r²SCAN+rVV10 predicts that CrSbSe3 (Pnma) has a conventional cell volume (Z = 4) of 470.0 Å³.
r²SCANh gives NaBa24N8F23 (Cm, #8) a conventional cell volume of 2598 Å³ and a number of formula units Z of 2.
rev-vdW-DF2 predicts that Zr3W3C5 (Cm, #8) has a conventional cell volume (22 atoms) of 275.2 Å³ and a volume per atom of 12.51 Å³.
LDA gives ordered MoS0.5Te1.5 (P3m1, #156) a conventional cell volume (12 atoms) of 267.8 Å³.
HSE06 predicts that SrPdBr6 (R-3) has a conventional cell volume (hexagonal axes, Z = 3) of 749.6 Å³.
MACE-MPA-0 (machine-learned potential) gives zinc-blende SnC (F-43m) a conventional cell volume (Z = 4) of 128.5 Å³.
r²SCANh predicts that Ca7CuZn8O16 (P2_1, #4) has a conventional cell volume (64 atoms) of 745.0 Å³ and a volume per atom of 11.64 Å³.
PBE gives Ni2CoF6 (P312, #149) a conventional cell volume (Z = 1) of 102.8 Å³ and a volume per atom of 11.42 Å³.
WC gives antifluorite Mg2Sn (Fm-3m) a conventional cell volume of 309.7 Å³ and a number of formula units Z of 4.
rev-vdW-DF2 gives NbWSe4 (Cm, #8) a conventional cell volume of 252.3 Å³ and a number of atoms in the cell of 12.
rev-vdW-DF2 gives BN (P-6m2, #187) a conventional cell volume of 35.36 Å³ and a number of atoms in the cell of 4.
r²SCAN gives Cu2ZnGe2 (P6_3/mmc, #194) a conventional cell volume (10 atoms) of 156.3 Å³ and a volume per atom of 15.63 Å³.
PET-OMAD-S+D3(BJ) (machine-learned potential) gives Cs4HCl2Br (P2/m, #10) a conventional cell volume of 307.0 Å³, a number of atoms in the cell of 8 and a volume per atom of 38.37 Å³.
PBEsol gives PbSn2Se3 (P-3m1) a conventional cell volume (6 atoms) of 162.1 Å³.
HSE06+D3(BJ) gives InAlO3 (Cmc2_1, #36) a conventional cell volume (Z = 4) of 237.2 Å³.
r²SCAN+rVV10 predicts that HfTiMnRu (P4mm, #99) has a conventional cell volume (4 atoms) of 60.08 Å³.
PBEsol gives Mg4ZnCd3Hg4 (P-43m, #215) a conventional cell volume of 276.6 Å³ and a number of formula units Z of 1.
HSE06 predicts that CaTi2SnO6 (Pmc2_1, #26) has a conventional cell volume (Z = 2) of 238.0 Å³ and a volume per atom of 11.90 Å³.
r²SCAN predicts that Na4ZnBi2 (R-3m, #166) has a conventional cell volume (hexagonal axes) of 707.7 Å³, a number of formula units Z of 3 and a volume per atom of 33.70 Å³.
r²SCAN gives Cu3In7 (Im-3m) a conventional cell volume of 837.6 Å³ and a number of atoms in the cell of 40.
HSE06 gives CaNb2O6 (Pm-3, #200) a conventional cell volume (36 atoms) of 468.4 Å³.
r²SCAN predicts that CdCuSb2 (Amm2) has a conventional cell volume (8 atoms) of 201.5 Å³.
SevenNet-l3i5 (machine-learned potential) gives Sn2CO (R-3m) a conventional cell volume (hexagonal axes) of 180.0 Å³ and a number of formula units Z of 3.
GAM gives Ra2PdO3 (Immm) a conventional cell volume of 241.3 Å³, a number of formula units Z of 2 and a volume per atom of 20.10 Å³.